crystal & symmetry & functional & result \\
\hline
PbPdRhSc & F-43m & DFT (PBEsol) & unit-cell volume (Z = 4) 277.6 Å³; volume per atom 17.35 Å³ \\
Sc2ZnAl & Fm-3m & PET-OMat-S (machine-learned potential) & unit cell volume 307.0 Å³; number of formula units Z 4; volume per atom 19.19 Å³ \\